{"compound": "BaSr₃Si₈ (barium strontium silicide)", "space_group": "P3̄m1, No. 164", "method": "DFT (r2SCAN)", "Debye temperature (elastic) [K]": 392.3}